Calculated properties

compound, space group, method, result
tetragonal CuAs2O6, #136, r2SCAN+U, cell volume V (18 atoms) 168.8 Å³; volume per atom 9.380 Å³
Mo4Cu3Pt, Fmm2, SevenNet-l3i5 (machine-learned potential), cell volume V (Z = 4) 455.7 Å³
MgZr2Sn, P4/mmm, DFT (r2SCAN), cell volume V (Z = 1) 86.95 Å³
monoclinic MnPtO2, #12, DFT (r2SCAN), cell volume V 91.92 Å³; number of formula units Z 2
orthorhombic Ta7Al, #65, hybrid DFT (HSE06), cell volume V 284.7 Å³; number of atoms in the cell 16
tetragonal Sr3Ga2ON2, #139, DFT (r2SCAN), cell volume V 292.2 Å³; number of atoms in the cell 16
monoclinic InGaScAsS3, #8, r2SCAN+D3(BJ)-ATM, cell volume V 362.1 Å³; number of atoms in the cell 14
tetragonal zinc aluminum telluride, #111, DFT (LDA), cell volume V (Z = 1) 201.1 Å³
orthorhombic TiNiSi, #62, SevenNet-l3i5 (machine-learned potential), cell volume V 158.6 Å³; number of formula units Z 4
C5H5N3O, P-1, r2SCAN+D3(BJ), cell volume V 259.8 Å³; number of atoms in the cell 28; volume per atom 9.277 Å³
monoclinic Sc3Se2S2, #12, DFT-PBEsol, cell volume V (Z = 2) 284.6 Å³
cubic Pb2ScBiO6, #225, DFT (LDA), cell volume V (40 atoms) 545.8 Å³
SiSn, Pmma, PET-OMAD-S (machine-learned potential), cell volume V 106.6 Å³; number of atoms in the cell 4
Ca2IClF2, P4mm, r2SCAN+rVV10, cell volume V 121.9 Å³; number of formula units Z 1; volume per atom 20.32 Å³
w-boron nitride, -, DFT-PBE, cell volume V (Z = 2) 23.89 Å³
rhombohedral Pu7O12, #148, r2SCAN+U, "cell volume V (hexagonal axes, 57 atoms) 867.0 Å³"